Simulation summary

At the r²SCAN+rVV10 level, amorphous AsSe4 (remark: a learned potential made the glass) shows a specific heat capacity in the harmonic approximation at 500 K of 0.313 J g⁻¹ K⁻¹ and a specific heat capacity in the harmonic approximation at 600 K of 0.315 J g⁻¹ K⁻¹. At the r2SCAN level, rhombohedral Ti4C2ON (space group No. 166) shows an electric field gradient (EFG) Vzz at nitrogen nuclei of -0.23 ×10²¹ V/m², a N-site field-gradient asymmetry parameter of 0.00, a magnitude of CQ(N) of 0.112 MHz and a position of the highest-frequency peak in the nitrogen NQR spectrum of 0.084 MHz. At the HSE06 level, O at a substitutional site complexed with As at a substitutional site in cubic diamond (C) shows a defect magnetic moment μ in the q = +2 state of 1 μ_B and a defect magnetic moment μ in the q = +1 state of 0 μ_B. According to HSE06, SiS (space group Pnma) has a computed bandgap energy of 0.36 eV.